First-principles data

At the DFT-HSE06 level, HfZrMo2 (Fm-3m) (on the lattice of HfTaMo2) shows a computed band gap of 0.0 eV.
According to r2SCAN+rVV10 shifted to the HSE06 gap, C₁₀H₈F₂O₂ (P1̄) has a refractive index at 589 nm (nearly perpendicular to the ac plane) of 1.60, a refractive index at 589 nm (at 22° from a) of 1.65 and a refractive index at 589 nm (at 9° from c) of 1.69.
According to DFT-r2SCAN, AgPd₂Ba₃ (R3̄c) has a states at the Fermi level of 0.61 per eV per atom.
According to DFT-r2SCAN, SnNi₂Dy₂ (P4/mbm) has a states at the Fermi level of 0.55 per eV per atom.